rhombohedral Sn₃LaTlSe₅ in R3m | r²SCAN | unit cell volume (hexagonal axes): 898.2 Å³ | number of formula units Z: 3 | volume per atom: 29.94 Å³
hexagonal AgSrP in P-62m | r²SCAN | unit cell volume: 201.2 Å³ | number of formula units Z: 3
Ca6As2Cl3Br3 in P4mm | GGA-PBEsol | volume of the unit cell: 385.9 Å³ | number of formula units Z: 1
orthorhombic GaCd₂SbS₂ in Cmc2₁ | r2SCAN+rVV10 | unit cell volume: 624.5 Å³ | number of atoms in the cell: 24 | volume per atom: 26.02 Å³
cubic Fe₄MgCu₃O₁₂ in Im-3 | r2SCAN+U | volume of the unit cell: 390.0 Å³ | number of formula units Z: 2 | volume per atom: 9.750 Å³
TiRh2Al5 in P2/m | r2SCAN+rVV10 | cell volume V (8 atoms): 116.4 Å³ | volume per atom: 14.55 Å³
cubic AgLiPtSb in F-43m | r²SCAN | cell volume V (Z = 4): 274.2 Å³
TaWO4 in Pmmm | LDA | cell volume V: 132.6 Å³ | number of formula units Z: 2
orthorhombic In₂TlHg₃Y₃Mg₃ in Imm2 | PET-MAD-S 1.6 (machine-learned potential) | volume of the unit cell (Z = 2): 567.3 Å³
CsTlRuBr6 in F-43m | SevenNet-l3i5 (machine-learned potential) | unit-cell volume: 1236 Å³ | number of formula units Z: 4 | volume per atom: 34.32 Å³
hexagonal Ag₃BO₃ in P6₃/mmc | r2SCAN+rVV10 | cell volume V (Z = 2): 190.1 Å³
monoclinic V₂O₅ in C2/m | r2SCAN+rVV10 | volume of the unit cell: 172.8 Å³ | number of formula units Z: 2 | volume per atom: 12.34 Å³
cubic Y₃LaSe₄ in Pm-3m | GGA-PBE | volume of the unit cell (Z = 1): 201.3 Å³
tetragonal PtCo₂W in P4/mmm | GGA-PBEsol | volume of the unit cell: 50.05 Å³ | number of atoms in the cell: 4
δ′-NbN in P63/mmc | AM05 | unit cell volume: 42.38 Å³ | number of formula units Z: 2
NbMo2 in P-3m1 | GGA-PBEsol | cell volume V (3 atoms): 47.86 Å³